First-principles data

| formula | space group | method | remark | result |
|---|---|---|---|---|
| ZnRuTaO6 | P42nm | r²SCAN and HSE06 | signs depend on the cell's orientation | e15 component of the piezoelectric stress tensor 0.50 C m⁻²; e31 component of the piezoelectric stress tensor 0.76 C m⁻²; e33 component of the piezoelectric stress tensor -0.42 C m⁻² |
| monoclinic NiP2O7 | P2_1, #4 | r²SCAN+U | signs depend on the cell's orientation | e34 component of the piezoelectric stress tensor 0.36 C m⁻²; e36 component of the piezoelectric stress tensor 0.05 C m⁻² |
| La3NiInS7 | P63 | r²SCAN and HSE06 | signs depend on the cell's orientation | e14 component of the piezoelectric stress tensor -0.04 C m⁻²; e15 component of the piezoelectric stress tensor 0.05 C m⁻²; e31 component of the piezoelectric stress tensor 0.06 C m⁻²; e33 component of the piezoelectric stress tensor -1.00 C m⁻² |
| wurtzite-kesterite Cu2ZnSiS4 | - | DFT-r2SCAN | signs depend on the cell's orientation | e11 component of the piezoelectric stress tensor -0.19 C m⁻²; e12 component of the piezoelectric stress tensor 0.13 C m⁻²; e13 component of the piezoelectric stress tensor 0.14 C m⁻²; e15 component of the piezoelectric stress tensor 0.00 C m⁻²; e24 component of the piezoelectric stress tensor -0.02 C m⁻²; e26 component of the piezoelectric stress tensor 0.08 C m⁻² |
| orthorhombic BaAu2SiS4 | I222, #23 | r²SCAN+rVV10 and r²SCAN | signs depend on the cell's orientation | e14 component of the piezoelectric stress tensor 0.12 C m⁻²; e25 component of the piezoelectric stress tensor -0.14 C m⁻²; e36 component of the piezoelectric stress tensor -0.11 C m⁻² |
| orthorhombic MgV4O10 | Amm2, #38 | r²SCAN+U and HSE06 | signs depend on the cell's orientation | e15 component of the piezoelectric stress tensor 0.29 C m⁻²; e24 component of the piezoelectric stress tensor -0.19 C m⁻²; e31 component of the piezoelectric stress tensor 0.00 C m⁻²; e32 component of the piezoelectric stress tensor -0.07 C m⁻²; e33 component of the piezoelectric stress tensor 0.02 C m⁻² |
| Li2SeO4·H2O | P21 | DFT-r2SCAN | signs depend on the cell's orientation | e14 component of the piezoelectric stress tensor -0.08 C m⁻²; e16 component of the piezoelectric stress tensor 0.01 C m⁻²; e21 component of the piezoelectric stress tensor -0.23 C m⁻²; e22 component of the piezoelectric stress tensor -0.76 C m⁻²; e23 component of the piezoelectric stress tensor -0.13 C m⁻²; e25 component of the piezoelectric stress tensor -0.03 C m⁻² |